Calculated properties

Q: What does r²SCAN give for CeVAsO (P4/nmm)?
A: The volume is 17.1 Å³ per atom.

Task: estimate the r2SCAN + spin-orbit coupling result for Ba2PaAs3 (C2/m).
Answer: valence spin splitting 0.00 meV, valence spin splitting coefficient α 0.00 eV Å, conduction spin splitting 0.00 meV and conduction spin splitting coefficient α 0.00 eV Å

Task: estimate the r²SCAN result for HoAsSe (Pnma).
Answer: states at the Fermi level 0.008 per eV per atom

Q: What does HSE06 give for BaFeAsO6 (P312) (remark: not the ground state; doubtful)?
A: The hole mass (harmonic mean over directions) is 1.996 m_e.

Task: estimate the PBEsol result for In4PAs3 (P3m1) (remark: doubtful).
Answer: lattice thermal conductivity along the c axis at 300 K 19.72 W/(m K)

Q: What does r2SCAN+U give for Li3Co3(PO4)4 (P1)?
A: The volume is 11.3 Å³ per atom.

Task: estimate the r2SCAN+rVV10 result for melt-quenched amorphous Se0.72Ge0.28 (remark: a learned potential made the glass).
Answer: density 4.19 g/cm³

Q: What does r2SCAN+rVV10 give for C11H13NO3 (P21)?
A: The computed band gap is 3.03 eV.

Task: estimate the r²SCAN result for LaMnInS3 (Pnma).
Answer: distance to the next valence band of its spin 0.00 eV

Task: estimate the PET-OMat-S+D3(BJ) (machine-learned potential) result for NbRuAs (F-43m).
Answer: lowest optical phonon at the zone centre (negative if imaginary) 201.3 cm⁻¹

Task: estimate the r2SCAN+rVV10 with HSE06 band edges result for I-42m Cu2CdSnS4(001) on P4/nmm AgLaOS(001).
Answer: valence offset (film less substrate) 0.321 eV and conduction offset (film less substrate) -1.00 eV

Task: estimate the PBEsol+U result for Au2SiS3 (Cmc21).
Answer: computed band gap 1.12 eV